Within r2SCAN meta-GGA, AuP2 in Cmmm, orthorhombic is found to have a shear modulus of 23.2 GPa, a Young's modulus of 64.4 GPa, a Poisson ratio of 0.39, a density of 7.50 g/cm³, a hydrostatic bulk modulus of 93.8 GPa and a universal anisotropy index of 8.8. Within HSE06 hybrid DFT, ReTe2Cl12 in P-1, triclinic is found to have a computed band gap of 2.54 eV.